When alpha-boron oxide (P3_121) (temperature: 300 K) is calculated with r2SCAN, the a-axis lattice thermal conductivity of a single 100 nm grain is 8.9 W m⁻¹ K⁻¹, the b-axis κ_ph within one 100 nm crystallite is 8.9 W m⁻¹ K⁻¹ and the intragranular κ_lat along the c axis (grain size 100 nm) is 4.0 W m⁻¹ K⁻¹.
We ran r2SCAN on LaPO4 (Cmcm) (at 600 K) and found that its a-axis lattice thermal conductivity of a single 100 nm grain is 2.9 W m⁻¹ K⁻¹, its b-axis κ_ph within one 100 nm crystallite is 3.3 W m⁻¹ K⁻¹ and its intragranular κ_lat along the c axis (grain size 100 nm) is 3.0 W m⁻¹ K⁻¹.
When Hf2RuPdSb2 (I-42d) (temperature: 300 K) is calculated with r2SCAN, the a-axis lattice thermal conductivity of a single 100 nm grain is 6.8 W m⁻¹ K⁻¹, the b-axis κ_ph within one 100 nm crystallite is 6.8 W m⁻¹ K⁻¹ and the intragranular κ_lat along the c axis (grain size 100 nm) is 6.5 W m⁻¹ K⁻¹.
We ran r2SCAN+rVV10 on ordered Sn0.5Ge0.5Se (Pmn2_1) (temperature: 600 K) and found that its a-axis lattice thermal conductivity of a single 100 nm grain is 1.8 W m⁻¹ K⁻¹, its b-axis κ_ph within one 100 nm crystallite is 0.34 W m⁻¹ K⁻¹ and its intragranular κ_lat along the c axis (grain size 100 nm) is 0.79 W m⁻¹ K⁻¹.